TlAlSi2Te6 (P1) / HSEsol / calculated minimum direct band gap 2.26 eV / volumetric mass density 5.37 g/cm³ / decomposition energy ΔE_d (compound minus competing phases) 14 meV per atom
ZnNi(CN)4 (Cccm) / HSE06 hybrid DFT / calculated bandgap 4.31 eV
ZnReF6 (R-3) / r2SCAN meta-GGA / volumetric mass density 5.85 g/cm³ / decomposition energy ΔE_d (compound minus competing phases) -31 meV per atom / cohesive energy per atom 4.21 eV atom⁻¹
CdZn2SSe2 (I-4m2) / mBJ / electron effective mass 0.21 m₀
HfSnS4 (I-4) / DFT (PBEsol) / total (electronic + ionic) dielectric constant 9.4
LiHgGaF6 (P-31c) / r2SCAN meta-GGA / volumetric mass density 5.89 g/cm³ / decomposition energy ΔE_d (compound minus competing phases) -6 meV per atom / cohesive energy per atom 3.68 eV atom⁻¹
T2-MgAl2C2 (P-3m1), external pressure of 2 GPa / DFT (PBEsol) / electron effective mass 0.35 m₀
AuTeCl7 (P-1) / HSE06 hybrid DFT / calculated bandgap 2.65 eV